First-principles data

We ran r2SCAN with HSE06 band edges on HfSn on Ge(111) (remark: this method failed its lab check) and found that its n-type Schottky barrier height is 0.49 eV and its p-type Schottky barrier height is 0.16 eV.
When La5SnTe4 in I4/m is calculated with r2SCAN+rVV10, the C16 is 24.1 GPa.
We ran r2SCAN+rVV10 on the (110) surface of SSbSeTl in P2_1/m and found that its surface formation energy is 0.30 J/m2.
When GaPd3 in P4/mbm is calculated with DFT (r2SCAN) (remark: metallic, and in good metals electrons carry most of the heat), the B/G is 3.06, the longitudinal sound velocity is 4.70 km/s, the transverse wave speed cT is 2.24 km/s, the average sound speed v_avg is 2.52 km/s, the Debye temp. is 306 K and the glass limit of κ_lat is 0.85 W/m-K.